Computed values

Task: estimate the r²SCAN with HSE06 band edges result for the TaB–6H-SiC(0001) interface (remark: this method failed its lab check).
Answer: electron injection barrier 1.18 eV and hole injection barrier 1.73 eV

Task: estimate the r²SCAN+rVV10 with HSE06 band edges result for the Fm-3m Au(111)/F-43m AlSb(110) contact, fit 3 (remark: this method failed a lab check: a barrier's change between two metals on one substrate).
Answer: electron injection barrier 1.06 eV and hole injection barrier 0.493 eV
As measured, Au on AlSb has a Schottky barrier for electrons of 1.03 eV (300 K, n-type, chemically etched surface, I-V) and a Schottky barrier for holes of 0.55 eV (300 K).

Q: What does r²SCAN with HSE06 band edges give for the Hf<sub>5</sub>Si<sub>3</sub>–Si(001) interface, with interfacial Se (remark: this method failed its lab check)?
A: The electron injection barrier is 0.29 eV and the hole injection barrier is 0.83 eV.

Task: estimate the r2SCAN meta-GGA result for zinc substituting for gallium at the Pt(001)/GaAs(001) interface (1.56×10¹⁴ per cm²) (remark: an idealized interface; this method failed its lab check on Si and Ge).
Answer: electron SBH 0.88 eV and Schottky barrier height for holes 0.08 eV

Task: estimate the r²SCAN+rVV10 with HSE06 band edges result for the P-3m1 TiSe<sub>2</sub>(0001)/R-3 In<sub>6</sub>WO<sub>12</sub>(0001) contact (remark: this method failed a lab check: a barrier's change between two metals on one substrate).
Answer: electron injection barrier 1.62 eV and hole injection barrier 2.10 eV

Q: What does r²SCAN with HSE06 band edges give for the PtGe–ZnS(110) interface (remark: this method failed a lab check: a barrier's change between two contacts on one III–V crystal; this method failed a lab check: a barrier's change between two nitrides or other such compounds on Si or Ge)?
A: The electron injection barrier is 1.57 eV and the hole injection barrier is 1.78 eV.

Task: estimate the r²SCAN with HSE06 band edges result for the PtBi–3C-SiC(001) interface (remark: this method failed its lab check).
Answer: electron injection barrier 0.79 eV and hole injection barrier 1.44 eV

Task: estimate the r²SCAN+rVV10 with HSE06 band edges result for the R-3c Ti<sub>2</sub>O<sub>3</sub>(0001)/P-3m1 SnSe<sub>2</sub>(0001) contact (remark: this method failed a lab check: a barrier's change between two metals on one substrate).
Answer: electron injection barrier 0.18 eV and hole injection barrier 1.09 eV

Task: estimate the r²SCAN+rVV10 with HSE06 band edges result for Rh(111) on Y2O3(110) (bixbyite structure).
Answer: electron injection barrier 2.71 eV

Task: estimate the r²SCAN+rVV10 with HSE06 band edges result for Ta<sub>2</sub>O<sub>5</sub>(100) (B-type pentoxide type) covered by CoAl(110).
Answer: electron injection barrier 1.00 eV

Task: estimate the r²SCAN+rVV10 with HSE06 band edges result for the Pmmn Cu<sub>3</sub>Al(100)/P-3m1 MgBe<sub>2</sub>N<sub>2</sub>(0001) contact (remark: this method failed a lab check: a barrier's change between two metals on one substrate).
Answer: electron injection barrier 3.67 eV and hole injection barrier 1.76 eV

Q: What does r²SCAN with HSE06 band edges give for ZrNi2Si2 on AlN(10-10) (remark: this method failed its lab check)?
A: The electron injection barrier is 2.46 eV and the hole injection barrier is 3.15 eV.

Task: estimate the r²SCAN with HSE06 band edges result for the YCo<sub>3</sub>–4H-SiC(0001) interface (remark: this method failed its lab check).
Answer: electron injection barrier 1.17 eV and hole injection barrier 1.97 eV

Task: estimate the r²SCAN with hybrid band edges result for an Al<sub>0.5</sub>La<sub>0.5</sub>O<sub>1.29</sub>N<sub>0.14</sub> gate dielectric on GaN (remark: a learned potential made the glass; this method failed a lab check: barrier for electrons).
Answer: conduction band offset of Al<sub>0.5</sub>La<sub>0.5</sub>O<sub>1.29</sub>N<sub>0.14</sub> with respect to GaN 2.151 eV

Task: estimate the r²SCAN+rVV10 with HSE06 band edges result for monolayer MoS2 on TaSe2 (remark: this method failed a lab check: a barrier's change between two contacts, against spectra).
Answer: electron injection barrier 1.324 eV and hole injection barrier 0.754 eV

Q: What does r²SCAN with HSE06 band edges give for MgRh on diamond(001) (remark: this method failed its lab check)?
A: The electron injection barrier is 4.45 eV and the hole injection barrier is 0.85 eV.

Task: estimate the r²SCAN+rVV10 with HSE06 band edges result for CaWO<sub>4</sub>(001) (scheelite type) covered by Bi(0001).
Answer: electron injection barrier 1.34 eV

Task: estimate the r²SCAN+rVV10 with HSE06 band edges result for Pm-3m YZn(110) on I41/amd ThSiO4(110) (remark: this method failed a lab check: a barrier's change between two metals on one substrate).
Answer: electron injection barrier 1.34 eV and hole injection barrier 5.46 eV

Task: estimate the r²SCAN+rVV10 with HSE06 band edges result for Sc<sub>2</sub>Si<sub>2</sub>O<sub>7</sub>(110) (thortveitite type) covered by Cu(111).
Answer: electron injection barrier 1.99 eV

Task: estimate the r²SCAN+rVV10 with HSE06 band edges result for the P6<sub>3</sub>/mmc Zr(10-10)/P4/nmm WO<sub>3</sub>(001) contact (remark: this method failed a lab check: a barrier's change between two metals on one substrate).
Answer: electron injection barrier -0.843 eV and hole injection barrier 2.51 eV

Task: estimate the r²SCAN+rVV10 with HSE06 band edges result for the Fm-3m TaN(100)/P4/nmm BaHfN<sub>2</sub>(001) contact (remark: this method failed a lab check: a barrier's change between two metals on one substrate).
Answer: electron injection barrier 1.42 eV and hole injection barrier 0.722 eV

Q: What does r²SCAN+rVV10 with HSE06 band edges give for the Fm-3m Al(100)/P6<sub>3</sub>/mmc SrCuAs(10-10) contact (remark: this method failed a lab check: a barrier's change between two metals on one substrate)?
A: The electron injection barrier is 0.62 eV and the hole injection barrier is -0.10 eV.

Q: What does r²SCAN+rVV10 with HSE06 band edges give for the P6<sub>3</sub>/mmc Mg(10-11)/I4<sub>1</sub>/amd HfSiO<sub>4</sub>(100) contact (remark: this method failed a lab check: a barrier's change between two metals on one substrate)?
A: The electron injection barrier is 1.87 eV and the hole injection barrier is 5.42 eV.

Q: What does r²SCAN with HSE06 band edges give for the ScSn<sub>2</sub>–InP(001) interface (remark: this method failed its lab check)?
A: The electron injection barrier is 0.27 eV and the hole injection barrier is 1.07 eV.